Simulation summary

1. Gd5Si3 in P63/mcm: HSE06+D3 cell volume 386.1 Å³, number of formula units Z 2
2. Ni-Rh-Pt compound Ni2RhPt6 in C2/m: DFT (r2SCAN) cell volume (Z = 2) 259.4 Å³
3. PbSnGeSiO8 in P2: DFT (PBE) cell volume 134.0 Å³, number of atoms in the cell 12
4. calcium palladium copper phosphide Ca2PdCuP2 in P-6m2: rVV10 cell volume (Z = 1) 118.3 Å³, volume per atom 19.72 Å³
5. MgHg3Te4 in P-4m2: PET-MAD-S 1.6 (machine-learned potential) cell volume (8 atoms) 280.5 Å³
6. WCl3 in R-3c: hybrid DFT (HSE06) (remark: doubtful: a missing or small moment may come from starting with too little spin, or none) cell volume (hexagonal axes, Z = 6) 507.6 Å³
7. PtSeTe in P-3m1: rVV10 cell volume 143.7 Å³, number of formula units Z 2, volume per atom 23.95 Å³
8. Sr2BaPBi in P4/mmm: M06-SX cell volume (5 atoms) 204.2 Å³, volume per atom 40.85 Å³
9. SrGaAlTe4 in I222: MACE-MPA-0 (machine-learned potential) cell volume 479.3 Å³, number of formula units Z 2
10. Al2SbAs in I-42d: HSEsol cell volume 407.2 Å³, number of formula units Z 4
11. gold gallium sulfide AuGaS2 in I-42d: DFT (r2SCAN) cell volume 338.4 Å³, number of atoms in the cell 16
12. Fe-Pt-Al compound Fe2Pt5Al in Pbam: DFT (r2SCAN) cell volume (16 atoms) 230.9 Å³, volume per atom 14.43 Å³